Calculated properties

According to DFT (r2SCAN), Li7(NH)3(NH2) (space group Pna21) has a NN N–H separation of 1.02 angstrom and a NN Li–N separation of 1.96 angstrom.
At the r²SCAN+rVV10 level, amorphous Te₄₇Ge₂₁As₁₈Se₁₄ (remark: a learned potential made the glass) shows an ion-clamped dielectric constant of 14.1 and a total static dielectric constant of 24.5.